DFT results

[r²SCAN+rVV10] TaMo2Te2Se4 (P3m1, trigonal): cell volume = 209.1 Å³, number of formula units Z = 1, volume per atom = 23.23 Å³
[rev-vdW-DF2] MoO3 (P4/ncc): unit cell volume = 216.3 Å³, number of atoms in the cell = 16, volume per atom = 13.52 Å³
[DFT (PBEsol)] RbPtO6I (P312, trigonal): cell volume V (Z = 1) = 148.8 Å³
[vdW-DF-cx] Ge5S3Te2 (R-3m, rhombohedral): volume of the unit cell (hexagonal axes) = 680.1 Å³, number of formula units Z = 3
[DFT (PBE)] HfMnIr2 (Fm-3m, cubic): cell volume V = 256.8 Å³, number of atoms in the cell = 16, volume per atom = 16.05 Å³
[r²SCAN+rVV10] InSb2Se4 (R-3m, rhombohedral): unit cell volume (hexagonal axes, Z = 3) = 552.9 Å³, volume per atom = 26.33 Å³
[r2SCAN meta-GGA] Rb3KIn4Sb4H4 (R3m): unit-cell volume (hexagonal axes, 48 atoms) = 1462 Å³
[DFT (PBE)] Cs3Ac2Cl9 (P321): unit-cell volume = 616.7 Å³, number of formula units Z = 1